[r2SCAN+rVV10] La4SbPTe2 (P2/m): distance to the convex hull = 22 meV per atom, cohesive energy = 5.33 eV per atom, N(EF) = 0.47 per eV per atom, bare Sommerfeld coefficient = 8.80 mJ/(mol K²), calculated density = 6.16 g/cm^3, formation energy per atom including spin-orbit coupling = -1.795 eV per atom
[r2SCAN meta-GGA] Ga3NiTi12 (Pmmm, #47): distance to the convex hull = 8 meV per atom, cohesive energy = 4.64 eV per atom, N(EF) = 0.72 per eV per atom, bare Sommerfeld coefficient = 27.2 mJ/(mol K²), calculated density = 5.52 g/cm^3
[r2SCAN meta-GGA] SnZnSc (P63/mmc, #194): distance to the convex hull = 0.0 meV per atom, cohesive energy = 3.43 eV per atom, N(EF) = 0.18 per eV per atom, bare Sommerfeld coefficient = 1.32 mJ/(mol K²), calculated density = 6.16 g/cm^3, formation energy per atom including spin-orbit coupling = -0.509 eV per atom
[r2SCAN meta-GGA] Hf2VPd (P4/mmm): distance to the convex hull = 12 meV per atom, cohesive energy = 5.75 eV per atom, N(EF) = 0.83 per eV per atom, bare Sommerfeld coefficient = 7.80 mJ/(mol K²), calculated density = 11.86 g/cm^3, formation energy per atom including spin-orbit coupling = -0.379 eV per atom
[r2SCAN meta-GGA] Sc2AsTe (R-3m, #166): distance to the convex hull = 38 meV per atom, cohesive energy = 4.81 eV per atom, N(EF) = 0.47 per eV per atom, bare Sommerfeld coefficient = 4.44 mJ/(mol K²), calculated density = 5.29 g/cm^3, formation energy per atom including spin-orbit coupling = -1.505 eV per atom
[r2SCAN meta-GGA] Fe6TiHf5 (Immm, #71): distance to the convex hull = 73 meV per atom, cohesive energy = 5.50 eV per atom, N(EF) = 0.36 per eV per atom, bare Sommerfeld coefficient = 10.2 mJ/(mol K²), calculated density = 11.81 g/cm^3, formation energy per atom including spin-orbit coupling = -0.137 eV per atom
[r2SCAN meta-GGA] Rh4RuTa5 (P4/mmm, #123): distance to the convex hull = 58 meV per atom, cohesive energy = 7.23 eV per atom, N(EF) = 0.81 per eV per atom, bare Sommerfeld coefficient = 19.1 mJ/(mol K²), calculated density = 15.02 g/cm^3, formation energy per atom including spin-orbit coupling = -0.452 eV per atom
[r2SCAN meta-GGA] SrGe3 (I4/mmm, #139): distance to the convex hull = 144 meV per atom, cohesive energy = 3.64 eV per atom, N(EF) = 0.38 per eV per atom, bare Sommerfeld coefficient = 3.64 mJ/(mol K²), calculated density = 5.57 g/cm^3
[r2SCAN meta-GGA] PtPdNi2 (P4/mmm, #123): distance to the convex hull = 31 meV per atom, cohesive energy = 4.82 eV per atom, N(EF) = 1.20 per eV per atom, bare Sommerfeld coefficient = 11.32 mJ/(mol K²), calculated density = 13.38 g/cm^3, formation energy per atom including spin-orbit coupling = -0.046 eV per atom
[r2SCAN meta-GGA] GaFe14Ge (Cmmm, #65): distance to the convex hull = 28 meV per atom, cohesive energy = 4.54 eV per atom, N(EF) = 0.53 per eV per atom, bare Sommerfeld coefficient = 20.0 mJ/(mol K²), calculated density = 8.02 g/cm^3
[r2SCAN meta-GGA] Al5Ag3Ca (Cmcm, #63): distance to the convex hull = 78 meV per atom, cohesive energy = 3.32 eV per atom, N(EF) = 0.25 per eV per atom, bare Sommerfeld coefficient = 5.40 mJ/(mol K²), calculated density = 4.70 g/cm^3
[r2SCAN meta-GGA] Ga2MnY6 (P-62m, #189): distance to the convex hull = 61 meV per atom, cohesive energy = 4.05 eV per atom, N(EF) = 0.70 per eV per atom, bare Sommerfeld coefficient = 14.76 mJ/(mol K²), calculated density = 4.99 g/cm^3
[r2SCAN meta-GGA] HfZrSn (P4/nmm): distance to the convex hull = 47 meV per atom, cohesive energy = 5.56 eV per atom, N(EF) = 0.67 per eV per atom, bare Sommerfeld coefficient = 4.74 mJ/(mol K²), calculated density = 9.46 g/cm^3, formation energy per atom including spin-orbit coupling = -0.454 eV per atom
[r2SCAN+rVV10] Au2PdSb6 (P-31m, #162): distance to the convex hull = 68 meV per atom, cohesive energy = 3.29 eV per atom, N(EF) = 0.37 per eV per atom, bare Sommerfeld coefficient = 7.83 mJ/(mol K²), calculated density = 8.94 g/cm^3, formation energy per atom including spin-orbit coupling = -0.098 eV per atom
[r2SCAN meta-GGA] SnBi6O12 (R-3, #148): distance to the convex hull = 96 meV per atom, cohesive energy = 3.93 eV per atom, N(EF) = 0.44 per eV per atom, bare Sommerfeld coefficient = 19.8 mJ/(mol K²), calculated density = 9.06 g/cm^3, formation energy per atom including spin-orbit coupling = -1.086 eV per atom
[r2SCAN meta-GGA] PrMgSi2 (I41/amd): distance to the convex hull = 0.0 meV per atom, N(EF) = 0.20 per eV per atom, bare Sommerfeld coefficient = 1.92 mJ/(mol K²), calculated density = 4.35 g/cm^3